## IrMoO5 in Cc, monoclinic
r2SCAN+rVV10 results
volume of the unit cell (Z = 20): 1575 Å³

## hcp zinc
rSCAN results
unit cell volume: 28.28 Å³
number of atoms in the cell: 2

## NH4Sc(NH3)F4 in C2, monoclinic
r2SCAN+rVV10 results
unit-cell volume (Z = 4): 476.0 Å³

## CaPtPdGa5 in Imm2
PBEsol results
unit-cell volume (Z = 2): 287.5 Å³
volume per atom: 17.97 Å³

## LaO2 in Fm-3m, cubic
HSE06 results
unit cell volume (Z = 4): 187.4 Å³

## B2 TiNi in Pm-3m
OFR2 results
unit cell volume (Z = 1): 26.36 Å³

## Sn5Ge11 in Pm, monoclinic
r2SCAN results
unit cell volume: 425.2 Å³
number of formula units Z: 1
volume per atom: 26.58 Å³

## SrZrO2 in R3m, rhombohedral
MACE-MPA-0 (machine-learned potential) results
unit cell volume (hexagonal axes): 217.4 Å³
number of atoms in the cell: 12
volume per atom: 18.12 Å³

## hcp Dy in P63/mmc
revPBE+D3 results
unit cell volume (2 atoms): 60.18 Å³

## Mg4GeSn in R-3m
r2SCAN results
volume of the conventional unit cell (hexagonal axes): 423.0 Å³
number of formula units Z: 3

## ordered Ba0.5Sr0.5HfO3 in Fm-3m, cubic
r2SCAN results
unit cell volume: 565.8 Å³
number of atoms in the cell: 40
volume per atom: 14.15 Å³

## Li2NbF6 in P-31m, trigonal
WC results
conventional cell volume (Z = 1): 98.69 Å³

## W2CuAl5 in P4/mmm, tetragonal
r2SCAN results
unit cell volume (Z = 1): 116.0 Å³
volume per atom: 14.50 Å³

## RbTaWO6 in Ima2, orthorhombic
r2SCAN results
unit cell volume (36 atoms): 562.3 Å³

## SrIrCoB2 in I-4m2, tetragonal
vdW-DF3-opt2 results
volume of the unit cell: 148.5 Å³
number of formula units Z: 2

## ordered WS0.75Se1.25 in P3m1, trigonal
r2SCAN+D3(BJ) results
unit-cell volume: 234.4 Å³
number of atoms in the cell: 12

## VPdS2 in P-6m2, hexagonal
LDA+SOC results
volume of the unit cell (Z = 1): 59.31 Å³

## Na4MgBi2 in R3m, rhombohedral
r2SCAN+rVV10 results
volume of the conventional unit cell (hexagonal axes): 591.1 Å³
number of formula units Z: 3
volume per atom: 28.15 Å³

## InGaAsSb in P3m1
PBEsol results
cell volume: 114.2 Å³
number of atoms in the cell: 4

## Ga5Al3N5As3 in Pm, monoclinic
r2SCAN results
cell volume (Z = 1): 246.4 Å³

## CdHgS2 in P21
Stillinger-Weber (force field) results
unit cell volume: 399.7 Å³
number of atoms in the cell: 16

## ZrSnO4 in I41/a, tetragonal
SevenNet-0 (machine-learned potential) results
cell volume V (24 atoms): 286.2 Å³

## Sc2IrCu in Fm-3m, cubic
PET-OMAD-S (machine-learned potential) results
unit cell volume (Z = 4): 260.9 Å³

## MgLa2VO6 in R-3, rhombohedral
HSE06 results
cell volume (hexagonal axes, 30 atoms): 354.4 Å³
volume per atom: 11.81 Å³

## copper manganese antimonide in F-43m, cubic
r2SCAN results
unit cell volume (Z = 4): 225.4 Å³
volume per atom: 18.78 Å³

## Rb2BaPtO4 in I-4m2, tetragonal
PBEsol results
unit cell volume (16 atoms): 290.0 Å³
volume per atom: 18.13 Å³

## MgAg2SiTe4 in C2, monoclinic
LDA results
unit cell volume: 472.9 Å³
number of formula units Z: 2
volume per atom: 29.55 Å³

## wurtzite-derived Mg2PN3
HSE06 results
volume of the unit cell (24 atoms): 258.0 Å³

## WMoIrCo4Cu in Pm
r2SCAN results
cell volume V (Z = 1): 96.63 Å³

## Sc2Pd2Bi in P4/mbm, tetragonal
r2SCAN results
unit cell volume: 197.9 Å³
number of formula units Z: 2

## KHgSbSe3 in P21/m, monoclinic
r2SCAN+rVV10 results
unit-cell volume: 359.5 Å³
number of formula units Z: 2

## K2Au3 in Immm, orthorhombic
PET-MAD-S 1.6 (machine-learned potential) results
volume of the conventional unit cell (Z = 2): 272.7 Å³